{"formula": "CaAlO(BO3)", "sg": "Ccc2", "xc": "r²SCAN", "remark": "without LO-TO splitting", "maximum zone-center phonon frequency (no LO-TO splitting) [cm^-1]": 1383}